First-principles data

Zr-Ni-Ga compound Zr₄NiGa [I422]
functional: DFT-r2SCAN
unit cell volume: 231.6 Å³
number of atoms in the cell: 12

tetradymite-type Bi2Te2Se [R-3m]
functional: vdW-DF-cx
cell volume V (hexagonal axes, Z = 3): 480.3 Å³

WC-type MoN [P-6m2]
functional: DFT-r2SCAN
cell volume (Z = 1): 20.23 Å³

Sr2CdH6 [P-3m1]
functional: mBEEF
conventional cell volume (9 atoms): 118.3 Å³

barium bismuth oxide BaBi₂O₄ [C2/m]
functional: DFT-r2SCAN
unit cell volume: 285.9 Å³
number of atoms in the cell: 14
volume per atom: 20.42 Å³

TiYNO₂ [I2₁2₁2₁]
functional: rVV10
unit cell volume: 237.1 Å³
number of formula units Z: 4

TaC [R3m]
functional: DFT-PBE
unit cell volume (hexagonal axes, 30 atoms): 422.3 Å³
volume per atom: 14.08 Å³

ZrO₇N₂ [P-31c]
functional: r²SCAN+rVV10
volume of the unit cell: 236.8 Å³
number of atoms in the cell: 20

Cr-Ru compound CrRu₅ [P1]
functional: MACE-MPA-0 (machine-learned potential)
conventional cell volume: 81.73 Å³
number of atoms in the cell: 6

La₂Ba₂O₂S₃ [C2/m]
functional: DFT-HSE06
volume of the conventional unit cell (18 atoms): 475.0 Å³

Cu₂AgAsTe₄ [I-42m]
functional: DFT-r2SCAN
unit cell volume (16 atoms): 448.3 Å³

cubic Cs₃Sb [Fm-3m]
functional: r²SCAN+rVV10
volume of the conventional unit cell (Z = 4): 749.6 Å³

InHI [Immm]
functional: PET-MAD-S 1.6 (machine-learned potential)
volume of the conventional unit cell (12 atoms): 383.2 Å³

ScPtBi [F-43m]
functional: DFT (LDA)
unit cell volume (12 atoms): 262.4 Å³

Ba-Cu compound BaCu [P6₃/mmc]
functional: DFT-r2SCAN
cell volume V (8 atoms): 286.3 Å³

Mg-Li-Bi compound MgLiBi [F-43m]
functional: DFT-r2SCAN
unit cell volume: 275.4 Å³
number of atoms in the cell: 12